* Tl2CaCoF6 (R-3m): r²SCAN+U hole mass (in the ab plane) 20 m_e
* MnAs (10-11) on a TaIrTe4 (001) substrate: r²SCAN+rVV10 work of separation 0.99 J/m², shortest distance across 2.79 Å, contact potential -1.02 eV
* Sr2InBi2 (Cmc21): r²SCAN+rVV10 permittivity at 633 nm (ε1) 15, permittivity at 633 nm (ε2) 15
* Ag2Al2TeS3 (C2): r²SCAN elastic constant (C11) 82.2 GPa, elastic constant (C12) 49.3 GPa, elastic constant (C13) 45.7 GPa, elastic constant (C22) 75.1 GPa, elastic constant (C23) 51.3 GPa, elastic constant (C33) 90.6 GPa
* Ag2Se (P4/nmm): r²SCAN+rVV10 shifted to the HSE06 gap theoretical onset above band gap 1.24 eV, onset of direct absorption at 10 per μm 2.20 eV, direct absorption at 589 nm 0.044 per μm, efficiency of an ideal solar cell 0.5 μm thick by direct absorption 6.2 %
* AgAlSiTe4 (I-4): r²SCAN+rVV10 lattice thermal conductivity in its best direction at 300 K by the Boltzmann equation in r2SCAN 2.53 W/(m K), rise in the lattice thermal conductivity in r2SCAN with dispersion forces at 300 K with one isotope of each element 1.63 %
* LuGa3 (I4/mmm): r²SCAN+SOC density of states within about 0.4 eV of the Fermi level 0.436 states/eV per atom
* V2WO6 (P42/mnm), neutral V vacancy, V-rich: r²SCAN+U change of net moment 1 μB
* D019 WIr3 (P63/mmc): r²SCAN shear modulus 209 GPa, Young's modulus 531 GPa, Poisson ratio 0.27, density 21.9 g/cm³, hydrostatic bulk modulus 382 GPa, universal anisotropy index 0.09
* ReO2Cl3 (Pnnm): r²SCAN+rVV10 shifted to the HSE06 gap refractive index at long wavelengths 2.17, electronic permittivity 4.72, refractive index at 589 nm 2.31, birefringence at long wavelengths 0.206, birefringence at 589 nm 0.280, Abbe number 9.8
* CuBGeS4 (I-4): MS0 formation energy -0.40 eV/atom
* TiFeCoGe (F-43m): r²SCAN permittivity at 633 nm (ε1) 16, permittivity at 633 nm (ε2) 17